First-principles data

At the PBEsol+DMFT at 600 K level, Cd2Mn3O8 (C2/m) (double counting: following, kelvin: 600) shows a magnetic-ion character at the poorer band edge in DMFT, set to 0 if gapless or if a wide band determines the gap of 45 % and an average long-lived magnetic moment of the Mn atoms from DMFT of 2.9 μ_B.
At the PBEsol+DMFT at 1200 K with a fixed double counting level, Co₄InMn₂Sb (#123) (double counting: fixed, kelvin: 1200) shows a magnetic-ion character at the poorer band edge in DMFT, set to 0 if gapless or if a wide band determines the gap of 0.0 %.
According to PBEsol+DMFT at 600 K, CrLuO₃ (#148) (double counting: following, kelvin: 600) has a magnetic-ion character at the poorer band edge in DMFT, set to 0 if gapless or if a wide band determines the gap of 79 % and an average long-lived magnetic moment of the Cr atoms from DMFT of 2.9 μ_B.
According to PBEsol+DMFT at 600 K with a fixed double counting, Mn2CoGe2 (Pmma) (double counting: fixed, kelvin: 600) has a magnetic-ion character at the poorer band edge in DMFT, set to 0 if gapless or if a wide band determines the gap of 0.0 %.
According to PBEsol+DMFT at 600 K, tetragonal perovskite O₃PbV (double counting: following, kelvin: 600) has a magnetic-ion character at the poorer band edge in DMFT, set to 0 if gapless or if a wide band determines the gap of 79 %.
At the PBEsol+DMFT at 600 K level, BaF₄Mn (#36) (double counting: following, kelvin: 600) shows a magnetic-ion character at the poorer band edge in DMFT, set to 0 if gapless or if a wide band determines the gap of 0.0 % and an average long-lived magnetic moment of the Mn atoms from DMFT of 4.9 μ_B.
At the PBEsol+DMFT at 600 K with a fixed double counting level, As₂CoLi₂V (#115) (double counting: fixed, kelvin: 600) shows a magnetic-ion character at the poorer band edge in DMFT, set to 0 if gapless or if a wide band determines the gap of 0.0 %.
According to PBEsol+DMFT at 600 K, BaNi2Ge2O8 (P-1) (double counting: following, kelvin: 600) has a magnetic-ion character at the poorer band edge in DMFT, set to 0 if gapless or if a wide band determines the gap of 47 %.
According to PBEsol+DMFT at 600 K, La2MnTiO6 (P21/c) (double counting: following, kelvin: 600) has a magnetic-ion character at the poorer band edge in DMFT, set to 0 if gapless or if a wide band determines the gap of 1 %.
At the PBEsol+DMFT at 600 K with a fixed double counting level, Fe₄Ge₄Sc₃ (#71) (double counting: fixed, kelvin: 600) shows a magnetic-ion character at the poorer band edge in DMFT, set to 0 if gapless or if a wide band determines the gap of 0.0 %.
According to PBEsol+DMFT at 600 K with a fixed double counting, IrMnRh (#123) (double counting: fixed, kelvin: 600) has a magnetic-ion character at the poorer band edge in DMFT, set to 0 if gapless or if a wide band determines the gap of 0.0 %.
At the PBEsol+DMFT at 600 K with U = 6.8 eV and a fixed double counting level, BCo₄Th (#191) (u: 6.8, double counting: fixed, kelvin: 600) shows a magnetic-ion character at the poorer band edge in DMFT, set to 0 if gapless or if a wide band determines the gap of 0.0 %.
At the PBEsol+DMFT at 600 K with a fixed double counting level, Ba₄O₇Ti₂ (#12) (double counting: fixed, kelvin: 600) shows a magnetic-ion character at the poorer band edge in DMFT, set to 0 if gapless or if a wide band determines the gap of 0.0 %.
At the PBEsol+DMFT at 600 K with a fixed double counting level, AlCo₆Ni₁₆Sc₆ (#225) (double counting: fixed, kelvin: 600) shows a magnetic-ion character at the poorer band edge in DMFT, set to 0 if gapless or if a wide band determines the gap of 0.0 %.
At the PBEsol+DMFT at 600 K with a fixed double counting level, L12 GaNi₃ shows a magnetic-ion character at the poorer band edge in DMFT, set to 0 if gapless or if a wide band determines the gap of 0.0 %.
At the PBEsol+DMFT at 600 K with a fixed double counting level, Co₆HPt₂ (#164) (double counting: fixed, kelvin: 600) shows a magnetic-ion character at the poorer band edge in DMFT, set to 0 if gapless or if a wide band determines the gap of 0.0 % and an average long-lived magnetic moment of the Co atoms from DMFT of 0.9 μ_B.
At the PBEsol+DMFT at 600 K with a fixed double counting level, BaNi2Pb (P4mm) (double counting: fixed, kelvin: 600) shows a magnetic-ion character at the poorer band edge in DMFT, set to 0 if gapless or if a wide band determines the gap of 0.0 %.
According to PBEsol+DMFT at 600 K, LaMnPO (P4/nmm) (double counting: following, kelvin: 600) has a magnetic-ion character at the poorer band edge in DMFT, set to 0 if gapless or if a wide band determines the gap of 34 %.
At the PBEsol+DMFT at 600 K level, Mn5O6 (C2/m) (double counting: following, kelvin: 600) shows a magnetic-ion character at the poorer band edge in DMFT, set to 0 if gapless or if a wide band determines the gap of 36 % and an average long-lived magnetic moment of the Mn atoms from DMFT of 4.4 μ_B.
According to PBEsol+DMFT at 600 K, O₂V (#29) (double counting: following, kelvin: 600) has a magnetic-ion character at the poorer band edge in DMFT, set to 0 if gapless or if a wide band determines the gap of 0.0 %.
At the PBEsol+DMFT at 600 K with a fixed double counting level, Fe2MnGa (P4/mmm) (double counting: fixed, kelvin: 600) shows a magnetic-ion character at the poorer band edge in DMFT, set to 0 if gapless or if a wide band determines the gap of 0.0 %.
At the PBEsol+DMFT at 600 K with a fixed double counting level, CoNi₃Sc₂Sn₂ (#224) (double counting: fixed, kelvin: 600) shows a magnetic-ion character at the poorer band edge in DMFT, set to 0 if gapless or if a wide band determines the gap of 0.0 %.
At the PBEsol+DMFT at 600 K with J = 0.3 eV level, LiO₄V₂ (#227) (j: 0.3, double counting: following, kelvin: 600) shows a magnetic-ion character at the poorer band edge in DMFT, set to 0 if gapless or if a wide band determines the gap of 0.0 %.
According to PBEsol+DMFT at 600 K with U = 8.5 eV and a fixed double counting, SrNi5 (P6/mmm) (u: 8.5, double counting: fixed, kelvin: 600) has a magnetic-ion character at the poorer band edge in DMFT, set to 0 if gapless or if a wide band determines the gap of 0.0 %.